With HSE06, we obtain for the (001) surface of Ag2SeO4 [Fddd] (ending in 2 O over Ag2Se, from the bulk band edges) a surface ionization energy of 7.54 eV. Calculations on a (10-11) slab of rhombohedral HoOF (F termination above Ho, from the bulk band edges) with r2SCAN (remark: 4f levels left out) yield a surface ionization energy of 7.55 eV. With HSE06, we obtain for a (001) slab of Li3TaO4 [P2/c] (Li3TaO4 termination above Li3TaO4, from the bulk band edges) a surface ionization energy of 7.78 eV. With r2SCAN+rVV10, we obtain for a (010) slab of PbC2O4·2H2O [Pnma] (2 O termination above CH2, from the bulk band edges) a surface ionization energy of 7.02 eV.